| compound | space group | system | method | remark | result | observed |
|---|---|---|---|---|---|---|
| Ga5SbAs2Se3 | #25 | - | PET-OMAD-S (machine-learned potential) | - | volume 24.9 Å³/atom | - |
| Na4CrF6 | P4/mmm | - | r2SCANh | - | largest atomic moment 2.81 μB; magnetisation 0.00 T; lead of parallel spins over the best other order -51 meV per magnetic atom | - |
| ZnV2O6 | Pbcn | electrons | HSE06 + spin-orbit coupling | - | highest power factor over relaxation time (300 K) 7.2 ×10¹⁰ W/(m K² s); highest power factor over relaxation time (600 K) 12 ×10¹⁰ W/(m K² s); highest power factor over relaxation time (900 K) 13 ×10¹⁰ W/(m K² s) | - |
| epitaxial SrHfO3/Ge(001) gate stack, with 0 added O atoms | - | - | r2SCAN with HSE06 band edges | this method failed its lab check | hole barrier 3.19 eV; photoemission threshold 2.68 eV | - |
| silver gold cadmium antimonide (Ag7AuCd2Sb) | #8 | - | r²SCAN | - | density of states within about 0.4 eV of the Fermi level 0.257 states/eV per atom | - |
| CdS | I4/m | - | r2SCAN+rVV10 | - | energy above hull 136 meV/atom; cohesive energy 2.85 eV/atom; density 4.02 g/cm³ | CdS (P63mc): density 4.8 g/cm³ (Ag-activated scintillator); CdS (phase not stated): cohesive energy 128 kcal/mol, or 2.78 eV per atom |
| Cs2Tl2SnBr6 | C2/m | - | r2SCAN+rVV10 | - | electrons per atom (filled shells, Cs 5p) 6.0; band centre from the valence band top (filled shells, Cs 5p) -7.75 eV; electrons per atom (filled shells, Tl 6s) 1.9; band centre from the valence band top (filled shells, Tl 6s) -4.14 eV; electrons per atom (filled shells, Tl 6p) 0.8; electrons per atom (filled shells, Sn 5s) 1.9 | - |
| barium silver tin antimonide (Ba2Ag3SnSb4) | #115 | - | r2SCAN+rVV10 | - | electrons per atom (filled shells, Ba 5p) 6.0; band centre from the Fermi level (filled shells, Ba 5p) -14.26 eV; electrons per atom (filled shells, Ag 4d) 9.8; band centre from the Fermi level (filled shells, Ag 4d) -5.09 eV; electrons per atom (filled shells, Sn 5s) 1.6; band centre from the Fermi level (filled shells, Sn 5s) -7.35 eV | - |